* rhombohedral LaIn2GaBr6 (space group R3): r2SCAN+rVV10 shifted to the HSE06 gap absorption threshold for vertical transitions at α = 1 μm⁻¹ 3.82 eV, calculated absorption threshold measured from the band-gap energy 0.25 eV, absorption threshold for vertical transitions at α = 10 μm⁻¹ 4.01 eV, absorption coefficient at 589 nm from direct transitions 0.00 per μm, ideal PCE at 0.5 μm absorber thickness (direct transitions only) 0.4 %
* trigonal ordered Mg0.5Hg0.5S (space group P3m1): DFT-r2SCAN powder SHG coefficient 19.2 pm/V, d_max for E(2ω) ∥ E(ω) 25.4 pm/V, Miller's delta 0.181 pm/V
* Fe3N (space group P6322), spins up-up-down-down: DFT-r2SCAN net magnetic moment μ 0.00 μB/atom [expt.: Fe3N (ε, P6322): saturation moment per atom = 1.49 μB (298 K)]
* stillwellite-type lead borophosphate, p-type conduction: r2SCAN + spin-orbit coupling maximum PF/τ at 300 K 15 ×10¹⁰ W/(m K² s), maximum PF/τ at 600 K 17 ×10¹⁰ W/(m K² s), maximum PF/τ at 900 K 19 ×10¹⁰ W/(m K² s)
* orthorhombic SnGe5Te7 (space group Cmc21): r2SCAN+rVV10 closest Ge–Te contact distance 2.77 Å, closest Sn–Te contact distance 2.93 Å
* LaCuF5 (space group C2/c): r2SCAN+U net magnetic moment μ 0.00 μB/atom
* orthorhombic AgInSe (space group Cmcm): DFT (LDA) calculated band-gap energy 0.00 eV
* tetragonal Sr3CaS3O (space group P4/mmm): DFT-r2SCAN E_form -2.42 eV atom⁻¹
* monoclinic strontium tantalum oxynitride (space group Cc), at 600 K: DFT-r2SCAN median free path ℓ of the phonons that carry heat 1.6 nm, median group velocity of heat-carrying phonons 2.8 km s⁻¹, median phonon scattering time for heat-carrying modes 1.1 ps
* YAuGe (space group P63mc): DFT-PBEsol lowest Γ-point phonon frequency excluding acoustic modes (imaginary reported as negative) 71.40 cm-1
* hexagonal MnPtGa (space group P-62m): DFT-r2SCAN ε2^inter(0.5 eV) 68, ε2^inter(0.75 eV) 64, ε2^inter(1 eV) 30, ε2^inter(1.25 eV) 18, ε2^inter(1.5 eV) 15, ε2^inter(2 eV) 16
* tavorite lithium nickel fluorosulfate, at 300 K: r2SCAN+U median free path ℓ of the phonons that carry heat 15 nm, median group velocity of heat-carrying phonons 3.0 km s⁻¹, median phonon scattering time for heat-carrying modes 4.6 ps
* erbium titanate pyrochlore: DFT-r2SCAN conduction-band density-of-states effective mass 2.2 m0, conduction-band effective DOS at 300 K 8.3e+19 per cm³, energy separation between the two lowest conduction bands 0.00 eV, valence-band hole effective mass 1.3 m0, hole DOS mass mdh 5.2 m0, effective density of states in the valence band at 300 K 3e+20 per cm³
* tetragonal MgSc2Pd3 (space group P4/mmm): DFT-r2SCAN E_form -0.87 eV atom⁻¹
* tetragonal Sc4TiIn3 (space group I4/mmm): DFT-r2SCAN largest spin magnetic moment in an atom-centered sphere 1.89 μ_B
* cubic CaCdSi (space group F-43m): r2SCAN+rVV10 net magnetic moment μ 0.00 μB/atom
* hexagonal Ba3As2Sb (space group P-62m): DFT-r2SCAN compression modulus 34 GPa
* rhombohedral Zn2Ga6Al (space group R3): DFT-r2SCAN principal component of the electric field gradient at the aluminum site -1.24 ×10²¹ V/m², aluminum electric field gradient (EFG) asymmetry parameter 0.00, magnitude of e²qQ/h at the Al site 4.38 MHz, highest nuclear quadrupole resonance frequency of aluminum 1.31 MHz
* amorphous Sb22Ge21As19Se38: r2SCAN+rVV10 (remark: a learned potential made the glass; this method failed its lab check; its conductivities tend to be low) κAF(600 K) 0.162 W m⁻¹ K⁻¹
* hexagonal LaCo2Al9 (space group P6/mmm): DFT-r2SCAN plasma frequency 1.98 eV, rms Fermi velocity ⟨v_F²⟩^(1/2) 2.89 ×10⁵ m/s, ρ0 × λ 43.0 ×10⁻¹⁶ Ω m², ħω_p,min 1.98 eV, maximum plasma frequency 2.00 eV, ρ0λ along the best axis 41.0 ×10⁻¹⁶ Ω m²
* tetragonal HfFeBC (space group P4/nmm), +4.5% biaxial strain in the (001) plane, other dimensions held: OFR2 (remark: not the ground state) net magnetic moment μ 0.31 μB/atom
* hexagonal CoAuS2 (space group P63/mmc): r2SCAN + spin-orbit coupling (remark: The undoped crystal's own electrons and holes change the coefficient by 10 μV/K or more up to 10¹⁹ per cm³ at 600 K and up to 10²⁰ at 900 K, and the second set's often at heavier doping and lower temperature too. Those values, of which some even have their sign reversed, hang on the gap, and on giving electrons and holes the same relaxation time. r2SCAN usually makes a gap too narrow. HSE06 gives these bands a gap of 1.17 eV) undoped thermopower at 300 K with ∇T along a -485 μV K⁻¹, undoped thermopower at 600 K with ∇T along a -329 μV K⁻¹, undoped thermopower at 900 K with ∇T along a -245 μV K⁻¹
* monoclinic GeWO5 (space group P21/c): r2SCAN+rVV10 net magnetic moment μ 0.00 μB/atom
* Rb4Mg3H10 (space group Cmce), Co on Mg's site, site 4a at 0 0 0: DFT-HSE06 (remark: further charges may be stable) (3+/+) charge transition level above the VBM 0.69 eV, (3+/+) charge transition level below the CBM 3.77 eV, (+/0) charge transition level above the VBM 3.12 eV, (+/0) charge transition level below the CBM 1.35 eV, (0/-) charge transition level above the VBM 3.55 eV, (0/-) charge transition level below the CBM 0.92 eV